DFT results

Within rVV10, Hf2S3Se in P21/m is found to have a ΔEf of -1.59 eV per atom.